HfPt5Zn2 [I4/mmm]; DFT (r2SCAN); net magnetization 0.00 μB per atom
LaPd3B [Pm-3m]; DFT (r2SCAN); net magnetization 0.00 μB per atom
RbTa3SnSb4 [P6/mmm]; r2SCAN+rVV10; net magnetization 0.00 μB per atom
LiMg2Mn2Te5 [C2]; DFT (r2SCAN); net magnetization 0.90 μB per atom
W6CoP2 [P-4m2]; DFT (r2SCAN); net magnetization 0.00 μB per atom
S8O (octasulfur monoxide) [P-1]; rev-vdW-DF2; net magnetization 0.00 μB per atom
(NO2)BrF6 (nitryl hexafluorobromate) [P1]; r2SCAN+D4; net magnetization 0.00 μB per atom
Na4HgTlSb [R3m]; DFT (PBE); net magnetization 0.00 μB per atom
Rb2Pd3S4 [Fmmm]; r2SCAN+rVV10; net magnetization 0.00 μB per atom
Ra5Bi2O9Cl2 [R-3m]; DFT (r2SCAN); net magnetization 0.00 μB per atom
As2Se6S6 [R32]; r2SCAN+rVV10; net magnetization 0.00 μB per atom
Cd2PCl2 [P21/c]; DFT (PBE); net magnetization 0.00 μB per atom
LiCuTiF6 [P312]; DFT (r2SCAN); net magnetization 0.00 μB per atom
Na5Cu4O9 [P-1]; DFT (r2SCAN) (remark: the magnetic order is undecided); net magnetization 0.17 μB per atom
Zr10Sb6I [P-31m]; r2SCAN+rVV10; net magnetization 0.00 μB per atom
IrSeI [F-43m]; r2SCAN+rVV10; net magnetization 0.00 μB per atom